formula	space group	system	functional	remark	result
La3ON2	P-3m1	-	r2SCAN	-	E_above_hull 0.0 meV atom⁻¹; cohesive energy per atom 6.15 eV per atom; DOS(E$_{F}$) 0.22 per eV per atom; unenhanced Sommerfeld coefficient γ 3.06 mJ/(mol K²); calculated density 7.05 g/cm^3
MoNiCu	P-6m2	-	r2SCAN	-	E_above_hull 86 meV atom⁻¹; cohesive energy per atom 4.66 eV per atom; DOS(E$_{F}$) 0.37 per eV per atom; unenhanced Sommerfeld coefficient γ 2.64 mJ/(mol K²); calculated density 9.82 g/cm^3
Pt$_{6}$Ba$_{2}$GeSi	C2/m, #12	-	r2SCAN	-	E_above_hull 25 meV atom⁻¹; cohesive energy per atom 5.49 eV per atom; DOS(E$_{F}$) 0.26 per eV per atom; unenhanced Sommerfeld coefficient γ 6.0 mJ/(mol K²); calculated density 12.01 g/cm^3; formation energy with SOC -0.774 eV per atom
amorphous ZrSiLaON (19.8 at.% Zr, 13.3 at.% Si, 2.9 at.% La, 50.5 at.% O and 13.4 at.% N)	-	-	r2SCAN+rVV10	a learned potential made the glass	vibrational entropy at 300 K 2.04 k_B per atom; energy of zero-point motion 81.3 meV atom⁻¹
CrTa$_{2}$	I4/mmm, #139	-0.5% uniaxial strain along [110]	PBEsol+DMFT	-	Sommerfeld parameter γ 9.825 mJ/(mol K²)
Nb4C2SbAs	P-6m2	-	r2SCAN	-	E_above_hull 35 meV atom⁻¹; cohesive energy per atom 6.42 eV per atom; DOS(E$_{F}$) 0.46 per eV per atom; unenhanced Sommerfeld coefficient γ 8.80 mJ/(mol K²); calculated density 8.12 g/cm^3; formation energy with SOC -0.619 eV per atom
antiperovskite BiMg$_{3}$N	-	-	r2SCAN, harmonic, at constant volume	-	lattice specific heat at 298 K in the harmonic approximation (r2SCAN) 109.5 J/(mol K)
RbPSe$_{2}$S	Immm, #71	-	r2SCAN+rVV10	-	entropy of lattice vibrations at 50 K 41.5 J/(mol K); entropy of lattice vibrations at 100 K 88.0 J/(mol K); entropy of lattice vibrations at 200 K 151.5 J/(mol K); entropy of lattice vibrations at 298 K 195.0 J/(mol K); entropy of lattice vibrations at 600 K 277.0 J/(mol K); entropy of lattice vibrations at 1000 K 340.0 J/(mol K)